Calculated properties

CuAuAl2Se4 in I-42m, no. 121
functional: r2SCAN meta-GGA
remark: without LO-TO splitting
ω_max(Γ): 377 cm⁻¹

Nb5CrRu4 in P4/mmm, no. 123
functional: r2SCAN meta-GGA
mean imaginary dielectric constant ε₂ due to interband transitions at wavelengths of 800 to 2500 nm: 52

KBaSb in F-43m
functional: r2SCAN meta-GGA
average volume per atom: 47 Å³ per atom

Ba2MgS3 in Pnma, no. 62, mobile holes (h⁺)
functional: r2SCAN with spin–orbit coupling
peak τ-scaled power factor σS²/τ at 300 K: 5.7 ×10¹⁰ W/(m K² s)
peak τ-scaled power factor σS²/τ at 600 K: 12 ×10¹⁰ W/(m K² s)
peak τ-scaled power factor σS²/τ at 900 K: 16 ×10¹⁰ W/(m K² s)

NbVMo14 in Cmmm, no. 65
functional: r2SCAN meta-GGA
imaginary part of the interband dielectric function at 0.5 eV: 26
imaginary part of the interband dielectric function at 0.75 eV: 22
imaginary part of the interband dielectric function at 1 eV: 26
imaginary part of the interband dielectric function at 1.25 eV: 30
imaginary part of the interband dielectric function at 1.5 eV: 32
imaginary part of the interband dielectric function at 2 eV: 29

Cu3Au-type MnPt3 (111) surface, top layer MnPt3, then MnPt3
functional: r2SCAN meta-GGA
average surface stress (fxx + fyy)/2 (positive in tension): 2.9 N/m

Cs2LiAlF6 in P-3m1, no. 164
functional: DFT (PBEsol)
remark: without LO-TO splitting
ω_max(Γ): 666 cm⁻¹

Ni2FeSi in P4/mmm, no. 123
functional: r2SCAN meta-GGA
⟨q_Bader⟩(Ni): -0.27 e
⟨q_Bader⟩(Fe): 0.35 e
⟨q_Bader⟩(Si): 0.18 e

Ba6IrP2Br3 in C2/m
functional: r2SCAN+rVV10
r.m.s. amplitude of vibration of phosphorus parallel to the a axis at 298 K: 0.106 angstrom
root-mean-square displacement of phosphorus atoms along b at 298 K: 0.106 angstrom
rms thermal displacement of P atoms parallel to c at 298 K: 0.124 angstrom
r.m.s. amplitude of vibration of bromine parallel to the a axis at 298 K: 0.147 angstrom
root-mean-square displacement of bromine atoms along b at 298 K: 0.146 angstrom
rms thermal displacement of Br atoms parallel to c at 298 K: 0.127 angstrom

TlYNi2O7 in Imma, (100) surface, no spin
functional: r2SCAN+U
surface ionization potential: 5.3 eV

CsNaCuAs in P21/m
functional: HSE06 hybrid DFT
calculated bandgap energy: 1.3 eV

Sm2(CN2)3 in C2/m, no. 12, evaluated at temperature T = 300 K
functional: r2SCAN meta-GGA
lattice thermal conductivity (κl) along [100]: 5.7 W m⁻¹ K⁻¹
κph ∥ b: 6.9 W m⁻¹ K⁻¹
lattice thermal conductivity κl in the c direction: 11 W m⁻¹ K⁻¹

RbSrPdF6 in Imma
functional: r2SCAN meta-GGA
effective mass of electrons: 3.70 mₑ

stannite CuZn2InS4
functional: HSE06 hybrid DFT
minimum optical phonon frequency ω_min at the Γ point (imaginary modes negative): 82.55 cm⁻¹

MgTaRuIr in F-43m, no. 216
functional: r2SCAN meta-GGA
average volume per atom: 15 Å³ per atom

CuScSnSeS2 in Cmcm, (100) surface, ending in CuScSnSeS2 over CuScSnSeS2, from the bulk band edges
functional: HSE06 hybrid DFT
surface electron affinity χ: 4.0 eV